DFT results

Compound & Space group & Case & Method & Remark & Result & lab value \\
\hline
B1 Fe1 Y1 & P4/nmm, No. 129 & (100) surface plane, 3.5 Å film & SevenNet-l3i5 (machine-learned potential) & - & surface energy 1.55 J/m^2 & - \\
F4 K1 O2 Os1 Rb1 & Cm, No. 8 & at 16 GPa & SevenNet-l3i5 (machine-learned potential) & - & volume per atom 12.5 Å³/atom & - \\
Cs1 Ho1 S4 Si1 & P2$_1$2$_1$2$_1$, No. 19 & - & HSE06 hybrid DFT & 4f levels left out & theoretical minimum direct band gap 3.98 eV & - \\
MoSi & Cmcm & - & r2SCAN meta-GGA & - & orbital-resolved DOS at E$_F$ for Mo 4d (eV⁻¹ per Mo atom) 0.72; orbital-resolved DOS at E$_F$ for Si 3p (eV⁻¹ per Si atom) 0.080 & - \\
BaZnOS & Cmcm & (010) surface & r2SCAN meta-GGA & - & surface ionization energy 5.81 eV & - \\
Mn1 Mo1 Nb6 & I4/mmm, No. 139 & (001) surface plane, outermost layer 2 Nb, subsurface MoMn and, on the other side, outermost layer 2 Nb, subsurface 2 Nb and MoMn & r2SCAN meta-GGA & - & average surface energy of the two slab faces 2.84 J/m^2; mean surface stress (f$_{xx}$ + f$_{yy}$)/2 (tension positive) 2.7 N/m & - \\
As2 Mn2 Zn1 & P$\bar{3}$m1, No. 164 & on the r2SCAN structure & r²SCAN with its own U and V & - & m$_{spin}$(Mn) 4.37 Bohr magnetons & - \\
Eu1 H6 La1 Na1 & P3, No. 143 & - & r²SCAN shifted to the HSE06 gap & - & refractive index at 589 nm (E ⊥ c) 2.55; c-axis refractive index at 589 nm 2.28 & - \\
BiAlSe & P21/m & - & r²SCAN+rVV10 shifted to the HSE06 gap & - & theoretical blueshift of the absorption onset from the bandgap 0.25 eV; direct-transition absorption onset at α = 10 × 10⁴ cm⁻¹ 2.14 eV; α$_{direct}$ at λ = 589 nm 9.1 per μm; ideal solar cell efficiency η (thickness L = 0.5 μm, direct absorption) 23.3 % & - \\
Ca1 F1 Li1 O4 Ta2 & P$\bar{6}$c2, No. 188 & temperature: 300 & r2SCAN meta-GGA & - & τ$_{4ph}$⁻¹/τ$_{tot}$⁻¹ for heat-carrying modes (r2SCAN-BTE, T = 300 K) 32.0 %; phonon mean-free-path at a normalised accumulated thermal conductivity of 0.5 at 300 K (Peierls–Boltzmann equation, r²SCAN) 13.6 nm & - \\
La2CuRhO6 & R-3 & - & r2SCAN meta-GGA & - & electron effective mass m* 4.40 m0 & - \\
ScTi2Zn6 & P6/mmm & - & r2SCAN meta-GGA & - & electric field gradient V$_{zz}$ at Sc -3.08 ×10²¹ V/m²; asymmetry parameter of the electric field gradient at Sc 0.00; abs(C$_Q$) for Sc 16.4 MHz; max. NQR freq. (Sc) 3.51 MHz; electric field gradient V$_{zz}$ at Ti -5.48 ×10²¹ V/m²; asymmetry parameter of the electric field gradient at Ti 0.00 & - \\
Cl6 Na1 Rb2 Rh1 & P$\bar{3}$m1, No. 164 & at 300 K & r²SCAN+rVV10 & - & median mean free path Λ of thermal energy carriers 7.0 nm; median v$_g$ of heat-carrying phonons 1.8 km s⁻¹; κ-weighted median phonon relaxation time 3.6 ps & - \\
alpha-Cr$_2$O$_3$ & - & - & r2SCAN meta-GGA & - & m$_{spin}$(Cr) 2.35 Bohr magnetons & ordered moment 2.8 μB (corundum, for Cr, neutron diffraction) \\
Cr3Si-type Mo$_3$Si & - & point defect In$_{Si}$, 1 in 8 & DFT (PBEsol) & - & substitutional energy 2.14 eV & - \\
ordered ZnS$_{0.125}$Se$_{0.875}$ & P3m1, No. 156 & - & DFT (PBEsol) & - & lowest zone-center optical phonon frequency (negative if imaginary) 25.57 cm^-1; κ$_l$,avg (300 K) 13.50 W/(m·K); lattice thermal conductivity perpendicular to the c axis at 300 K 14.13 W/(m·K); c-axis phonon thermal conductivity κ$_{ph}$ at T = 300 K 12.25 W/(m·K); isotopically pure lattice thermal conductivity κ$_{pure}$ at 300 K, averaged over x, y and z 14.01 W/(m·K) & - \\